Computed values

Within r²SCAN, triclinic Cd2MgO8P2 in P-1, triclinic is found to have an E_f of -2.28 eV/atom.